DFT results

Task: estimate the r2SCAN with HSE06 band edges result for substitutional Sm on the Na site (Sm(Na)) in monoclinic Na2Ga2GeO6 (space group C2/m) (in the growth that favours it most) (remark: further charges may be stable).
Answer: formation energy at the VBM for charge state +2 -4.18 eV